DFT results

formula; space group; system; functional; remark; result
P63/mmc LaSeF(10-14) on Pm-3m BaSnO3(100), fit 2; -; -; r2SCAN+rVV10 with HSE06 band edges; -; "valence band step from BaSnO3 to LaSeF 2.26 eV; conduction band step from BaSnO3 to LaSeF 2.13 eV"
NiCu4Au3; I4/mmm; -; r²SCAN; -; mean imaginary part of the interband dielectric function from 800 to 2500 nm 36
stannite CdCu2S4Sn; -; conduction electrons; HSE06+SOC; -; "highest power factor normalised by the relaxation time at 300 K 1.5 ×10¹⁰ W/(m K² s); highest power factor normalised by the relaxation time at 600 K 4.1 ×10¹⁰ W/(m K² s); highest power factor normalised by the relaxation time at 900 K 7.5 ×10¹⁰ W/(m K² s)"
monoclinic NdPO4(001)/tetragonal SnO2(110); -; -; r2SCAN+rVV10; -; "separation work 0.860 J/m²; minimum atom–atom distance between film and substrate 2.07 Å; interface dipole -0.682 eV"
O13V6 (012); Fmmm, orthorhombic; 0.5 O (out of VO) termination above V; r²SCAN; -; E_surf 1.36 J/m²
AgAuCl4; C2/c, monoclinic; Au self-interstitial; HSE06; further charges may be stable; "transition level ε(1+/0) measured from the VBM 1.27 eV; transition level ε(1+/0) measured down from the CBM 0.50 eV"
Sr3IrIn3Ge2; P-62m; -; r²SCAN; -; "L* 78; a* value -3; CIELAB b* (+ yellow, − blue) 9; chroma C* 10"
LaMgScY; F-43m, cubic; -; r²SCAN; -; "average partial charge on lanthanum by Bader partitioning 0.41 e; average partial charge on yttrium by Bader partitioning 0.85 e; average partial charge on scandium by Bader partitioning -1.28 e; average partial charge on magnesium by Bader partitioning 0.02 e"
Co2Ir3Rh2; C2/m, monoclinic; -; r²SCAN; metallic, and in good metals electrons carry most of the heat; "bulk-to-shear modulus ratio 1.77; speed of longitudinal sound waves 5.58 km s⁻¹; transverse elastic wave velocity vt 3.17 km s⁻¹; average sound velocity 3.52 km s⁻¹; θ_Debye 443 K; κph,min 1.2 W/(m K)"
C4MoTi6W; R3m, rhombohedral; -; PBEsol; -; resistivity ρ at 300 K 45.2 μΩ·cm
NbNiTe5; Cmcm; holes; r2SCAN+SOC; The undoped crystal's own electrons and holes change the coefficient by 10 μV/K or more up to 10²¹ per cm³ at 300 K, up to 10²¹ at 600 K and up to 10²¹ at 900 K, and the second set's often at heavier doping and lower temperature too. Those values, of which some even have their sign reversed, hang on the overlap, and on giving electrons and holes the same relaxation time. r2SCAN can close a real gap. HSE06 gives these bands no gap; "Seebeck coefficient (1e+18 cm⁻³ doping, 900 K) -2 uV/K; Seebeck coefficient (1e+19 cm⁻³ doping, 900 K) -2 uV/K; Seebeck coefficient (1e+20 cm⁻³ doping, 900 K) -2 uV/K; Seebeck coefficient (1e+21 cm⁻³ doping, 900 K) 0 uV/K"
BF5Pd; P4/n, tetragonal; -; r²SCAN; -; "elastic tensor component C11 98.0 GPa; elastic tensor component C12 -13.2 GPa; elastic tensor component C13 5.8 GPa; elastic tensor component C33 182 GPa; elastic tensor component C44 8.0 GPa; elastic tensor component C66 10.1 GPa"
Rh2Sr13; P-1, triclinic; -; r²SCAN; -; "E_hull 6 meV/atom; cohesive energy 2.41 eV/atom; mass per unit volume 3.05 g/cc"
Ba2O8Si3; P2_1, monoclinic; -; r²SCAN; -; "dimensionless Fröhlich coupling strength for electrons 3.24; electron polaron binding energy 154 meV; electron polaron mass 0.94 mₑ; average LO phonon energy 45 meV"
Co4Fe3Mn; P4/mmm, tetragonal; -; r²SCAN; -; "reflectance at 450 nm 55 %; reflectance at 550 nm 53 %; reflectance at 633 nm 56 %; reflectance at 650 nm 56 %"
BaSr4; R-3m; -; r²SCAN; -; "first-neighbor distance r(Sr–Sr) 4.31 Å; first-neighbor distance r(Ba–Ba) 4.38 Å"